Calculated properties

Compound & Symmetry & Theory & Result \\
\hline
orthorhombic MgCa$_{4}$S$_{5}$ & Immm & MS-PBEl & unit cell volume (20 atoms) 455.9 Å³ \\
orthorhombic AgRbH$_{2}$Br$_{4}$ & I222 & r2SCAN+D3(BJ)-ATM & unit cell volume (16 atoms) 434.1 Å³ \\
GeSiO4 & P21 & RPBE & unit cell volume 181.2 Å³; number of atoms in the cell 12 \\
rhombohedral CdPbS$_{2}$ & R-3m & r²SCAN & unit cell volume (hexagonal axes) 279.6 Å³; number of formula units Z 3 \\
C10H10Br6IN2P & C2/m & HSE06+D3(BJ) & unit cell volume 946.5 Å³; number of atoms in the cell 60 \\
monoclinic C$_{13}$H$_{9}$CoN$_{5}$O$_{5}$ & C2/c & r2SCAN+rVV10 & unit cell volume (132 atoms) 1237 Å³ \\
LiMnPd2 & Fm-3m & r²SCAN & unit cell volume (16 atoms) 225.9 Å³ \\
orthorhombic PtPdRuTi & Pmmm & AM05 & unit cell volume (4 atoms) 56.75 Å³ \\